Simulation summary

Within r2SCAN+U, Na2VOF4 (C2/c) is found to have a formation energy of -2.98 eV per atom.
Within RS-DDH, Sn$_2$HfS$_6$ (#148) is found to have a calculated smallest direct gap of 1.980 eV.
Within HSE06, IrSbXeF$_{12}$ (#9) is found to have a calculated band gap of 2.28 eV.
Within r2SCAN+U+rVV10, CsPbVBr6 (C2) is found to have an energy above hull of 79 meV/atom, a density of 4.08 g/cm³ and a formation energy with spin-orbit coupling of -1.201 eV/atom.
L21 SnMnPd$_2$ was studied in r2SCAN, where its plasma frequency equals 6.80 eV, its rms Fermi velocity equals 8.75 ×10⁵ m/s, its resistivity times mean free path equals 9.57 ×10⁻¹⁶ Ω m² and its spin polarisation of current equals 33 %.
InPt$_8$Y$_3$ (#160) was studied in r2SCAN, where its mean interband ε2 from 800 to 2500 nm equals 33.
ZrRu$_5$VN$_7$ (#160) was studied in PBEsol, where its volume equals 9.8 Å³ per atom.
MoW$_2$Sc (#129) was studied in r2SCAN, where its mean surface energy of the equilibrium shape equals 1.55 J/m², its share of the equilibrium shape on its main form of face equals 59 %, its flatness of the equilibrium shape equals 2.9, its elongation of the equilibrium shape equals 1, its sphericity of the equilibrium shape equals 0.75 and its formation energy of a 5 nm particle equals 0.297 eV per atom.
Within r2SCAN+rVV10, Sn$_2$NpNa$_3$Te$_6$ (#12) is found to have an electrons per atom (filled shells, Np 6d) of 2.4, an electrons per atom (filled shells, Np 5f) of 4.0, a band centre from the Fermi level (filled shells, Np 5f) of -1.30 eV, an electrons per atom (filled shells, Sn 5s) of 1.8, a band centre from the Fermi level (filled shells, Sn 5s) of -5.88 eV and an electrons per atom (filled shells, Sn 5p) of 1.9.
Within r2SCAN, CaLaIr2Zn (Imm2) is found to have a wavelength (dip in reflectance) of 420 nm and a reflectance (dip in reflectance) of 42 %.
Rh$_4$YSr (#216) was studied in r2SCAN, where its states at the Fermi level per eV per atom of its element (Sr 4d) equals 0.15, its states at the Fermi level per eV per atom of its element (Y 4d) equals 0.22 and its states at the Fermi level per eV per atom of its element (Rh 4d) equals 0.87.
Within r2SCAN, Bi$_2$LaO$_4$F (#123) is found to have a quadrupole coupling size (Bi) of 267 MHz, a highest NQR line (Bi) of 44.5 MHz, a field gradient Vzz (O) of -7.73 ×10²¹ V/m², a field gradient's asymmetry (O) of 0.99, a quadrupole coupling size (O) of 4.79 MHz and a highest NQR line (O) of 1.27 MHz.
Within r2SCAN, Fe$_2$Cu$_2$TeSe$_3$ (#5) is found to have a shear modulus of 20 GPa and a Young's modulus of 54 GPa.
FeK$_2$FCl$_4$ (#123) was studied in r2SCAN (remark: not the ground state), where its density equals 2.402 g/cm³, its mean distance to the nearest neighbour equals 2.491 Å, its lattice constant a equals 7.149 Å, its lattice constant c equals 3.988 Å and its mean distance from the Fe site to its 2 nearest neighbours equals 1.994 Å.
InCrZr$_2$ (#123) was studied in r2SCAN, where its field gradient Vzz (Zr) equals 1.15 ×10²¹ V/m², its field gradient's asymmetry (Zr) equals 0.00, its quadrupole coupling size (Zr) equals 4.89 MHz, its highest NQR line (Zr) equals 1.47 MHz, its field gradient Vzz (Cr) equals 3.83 ×10²¹ V/m² and its field gradient's asymmetry (Cr) equals 0.00.
NpAc$_2$K$_3$Se$_6$ (#12) was studied in r2SCAN+rVV10, where its electrons per atom (filled shells, K 3p) equals 6.0, its band centre from the valence band top (filled shells, K 3p) equals -13.98 eV, its electrons per atom (filled shells, Ac 6d) equals 1.8, its electrons per atom (filled shells, Ac 5f) equals 0.4, its band centre from the valence band top (filled shells, Ac 5f) equals -2.45 eV and its electrons per atom (filled shells, Np 6d) equals 1.8.